* B7PSb6 (space group I-4m2): M06-2X theoretical direct band gap 2.749 eV
* InGaAl2N4 (space group I-4), +3% isotropic strain within the (001) plane: DD-r2SCANH theoretical direct band gap 3.496 eV